DFT results

Formula	Space group	Case	Method	Median MFP of heat-carrying phonons [nm]	Median heat-carrier speed [km s⁻¹]	Median heat-carrier lifetime [ps]
Cs$_{3}$Nb$_{2}$Cl$_{9}$	P6$_{3}$/mmc	for T = 300 K	r2SCAN+rVV10	14	1.5	7.5